1. ZnBa2Sb2 (Ibam): PET-MAD-S 1.6+D3(BJ) (machine-learned potential) volume of the unit cell (20 atoms) 700.6 Å³
2. SnBi2O5 (Cmc21): HSE conventional cell volume 524.5 Å³, number of formula units Z 4
3. C18H14N4OS (P21): r²SCAN+rVV10 unit-cell volume (76 atoms) 746.3 Å³
4. Rh (Fm-3m): GGA-PBEsol unit cell volume (4 atoms) 54.16 Å³
5. Sc2PSe (P4/mmm): mBEEF unit cell volume 78.81 Å³, number of formula units Z 1
6. zinc blende CdS (F-43m): optB88-vdW unit cell volume (Z = 4) 208.5 Å³, volume per atom 26.06 Å³
7. PbFCl-type PbFI: DFT-LDA (remark: doubtful: it relaxed to a cell whose proportions differ from the given one's by over 8%) unit cell volume (6 atoms) 148.0 Å³
8. wittichenite Cu3BiS3: r²SCAN volume of the conventional unit cell (Z = 4) 537.9 Å³
9. SrMgTe2 (R-3m): r²SCAN cell volume (hexagonal axes) 380.5 Å³, number of atoms in the cell 12, volume per atom 31.71 Å³
10. MgCu2SiSTe3 (Cm): HSE unit cell volume (16 atoms) 407.1 Å³, volume per atom 25.44 Å³
11. WNi2O5 (P-1): r²SCAN+U unit cell volume (Z = 4) 348.2 Å³
12. Rh2Cu2WNb (Imm2): PET-OMat-S (machine-learned potential) cell volume V 171.7 Å³, number of atoms in the cell 12
13. Pb4AsP3 (R-3): r²SCAN+rVV10 conventional cell volume (hexagonal axes) 1531 Å³, number of formula units Z 6, volume per atom 31.90 Å³
14. WTiC2 (P63/mmc): r²SCAN unit cell volume (Z = 2) 80.88 Å³, volume per atom 10.11 Å³
15. Pt6Li2Cs (P-62m): GGA-PBE conventional cell volume 199.3 Å³, number of formula units Z 1
16. TcAgH2Cl8 (P-1): r²SCAN+rVV10 conventional cell volume (12 atoms) 266.5 Å³